DFT results

chalcopyrite copper aluminum ditelluride by r²SCAN with the gap of HSE06, with independent particles → film's extinction coefficient k at 365 nm 1.00, film's refractive index n at 365 nm 3.86
SrCa₃Ni [Pnma] by r²SCAN, with independent particles → film's extinction coefficient k at 365 nm 1.75, film's refractive index n at 365 nm 0.75
Ba₂CaO₃ [P-3m1] by r²SCAN with the gap of HSE06, with independent particles → film's extinction coefficient k at 365 nm 0.00, film's refractive index n at 365 nm 2.06
Sc4Ni2Rh2SnTe3 [Cmm2] by r²SCAN with the gap of HSE06, with independent particles → film's extinction coefficient k at 365 nm 2.10, film's refractive index n at 365 nm 3.40